Formula; Space group; Method; Result
Zr2InN; R3m, No. 160; r²SCAN; "cell volume V (hexagonal axes) 209.9 Å³; number of formula units Z 3"
SrN3I; P21/m, No. 11; vdW-DF-cx; "unit-cell volume 197.8 Å³; number of atoms in the cell 10; volume per atom 19.78 Å³"
Cd5STe4; I4/m, No. 87; MACE-MPA-0 (machine-learned potential); "cell volume 550.8 Å³; number of atoms in the cell 20"
Ti2NbN3; Immm, No. 71; PBE; unit cell volume (Z = 2) 120.1 Å³
GdCuO2; R-3m; r²SCAN; "volume of the conventional unit cell (hexagonal axes, 12 atoms) 192.0 Å³; volume per atom 16.00 Å³"
HfZr3Mo2Si4; Cm; PET-OMat-S (machine-learned potential); cell volume (40 atoms) 682.6 Å³
AgBrF5; P4/m, No. 83; r2SCAN+rVV10; volume of the conventional unit cell (7 atoms) 129.0 Å³
La2NiOsO6; P21/c; r²SCAN; "cell volume (20 atoms) 247.4 Å³; volume per atom 12.37 Å³"
Al2Co5Ni; I4/mmm, No. 139; BEEF-vdW; unit cell volume (Z = 2) 184.4 Å³
Sc2HfTiIr4; P4/mmm, No. 123; r²SCAN; "unit cell volume 131.2 Å³; number of atoms in the cell 8; volume per atom 16.40 Å³"
AgHg2SbI2; I-42d, No. 122; r²SCAN; cell volume V (24 atoms) 894.2 Å³
Cs2TlSb2Cl9; P-3m1, No. 164; r2SCAN+rVV10; "cell volume V 436.8 Å³; number of formula units Z 1"